Crystal & Space group & Case & Functional & Remark & Result \\
\hline
K$_{4}$Np$_{3}$VTe$_{8}$ (potassium neptunium vanadium telluride) & R-3m & - & r2SCAN+rVV10 & - & density of states at the Fermi energy including spin-orbit interaction 0.33 per eV per atom \\
Ge2W9O27 & Cm & - & r2SCAN+U & - & saturation magnetization 0.003 T; electron spin polarisation at ε$_{F}$ 3 % \\
TiVCAs & P-6m2 & - & r²SCAN & - & zz component of the Ti electric-field-gradient tensor in its principal axis system 0.74 ×10²¹ V/m²; titanium electric field gradient (EFG) asymmetry parameter 0.00; magnitude of the Ti quadrupole coupling constant 4.44 MHz; highest zero-field quadrupole resonance frequency of the Ti nuclei 0.952 MHz; zz component of the V electric-field-gradient tensor in its principal axis system -0.44 ×10²¹ V/m²; vanadium electric field gradient (EFG) asymmetry parameter 0.00 \\
Ti$_{6}$AsN$_{4}$ & Cmcm & - & r²SCAN & - & σ$_{abs}$/V for a small spherical nanoparticle in water at λ = 400–700 nm 20 μm²/μm³; σ$_{abs}$/V for a small spherical nanoparticle in water at λ = 700–1350 nm 4.6 μm²/μm³ \\
thortveitite (Sc2Si2O7) & C2/m & O vacancy, site 2c at 0 0 0.5 & HSE & further charges may be stable & (0/2+) charge transition level above the VBM 3.94 eV; (0/2+) charge transition level below the CBM 2.45 eV \\
kyanite (Al$_{2}$SiO$_{5}$) & - & Al vacancy (V$_{Al}$), 2i position, fractional coordinates 0.04, 0.32, 0.3 & r2SCAN with HSE06 band edges & further charges may be stable & (3-/2-) charge transition level above the VBM 3.75 eV; (3-/2-) charge transition level below the CBM 3.95 eV \\
La-Mg-Pd-Ga compound La$_{2}$MgPd$_{3}$Ga$_{4}$ & P-4m2 & - & r²SCAN & - & average Bader charge of La 1.55 e; average Bader charge of Mg 1.48 e; average Bader charge of Pd -1.14 e; average Bader charge of Ga -0.29 e \\
CsK$_{2}$ScF$_{6}$ (cesium potassium scandium fluoride) & P2$_{1}$/c & - & r²SCAN & - & shortest Sc–F bond length 2.01 Å; shortest K–F bond length 2.61 Å; shortest Cs–F bond length 2.80 Å \\
InP$_{0.889}$As$_{0.111}$ & F-43m & random mixed crystal & HSE & - & calculated fundamental gap including spin–orbit effects 1.26 eV; calculated band-gap bowing 0.11 eV \\
Sc-Ir-Pt compound Sc$_{2}$IrPt & P4/mmm & - & r²SCAN & - & σ$_{abs}$/V for a small spherical nanoparticle in water at λ = 400–700 nm 26 μm²/μm³; σ$_{abs}$/V for a small spherical nanoparticle in water at λ = 700–1350 nm 4.9 μm²/μm³ \\
La-Ni-Ga compound La$_{2}$NiGa$_{10}$ & I4/mmm & - & r²SCAN & - & electron–phonon coupling constant λ 0.27; relative contribution of the three lowest phonon branches to λ 17 %; T$_{c}$ 0.00 K; superconducting critical temperature T$_{c}$ (anisotropic calculation) 0.00 K; phonon-enhanced Sommerfeld coefficient 8.3 mJ/(K² mol of formula units); total DOS at the Fermi level (both spins) 0.21 per eV per atom \\
CrMnPtGa & F-43m & - & r²SCAN & - & imaginary part of the interband dielectric function at 0.5 eV 20; imaginary part of the interband dielectric function at 0.75 eV 10; imaginary part of the interband dielectric function at 1 eV 12; imaginary part of the interband dielectric function at 1.25 eV 10; imaginary part of the interband dielectric function at 1.5 eV 10; imaginary part of the interband dielectric function at 2 eV 15 \\